Crystal & Space group & Method & Result \\
\hline
praseodymium dihydride (PrH2) & Fm-3m & revPBE & unit-cell volume (Z = 4) 175.0 Å³ \\
LaIr & P63/mmc & HSE & cell volume (Z = 2) 99.77 Å³ \\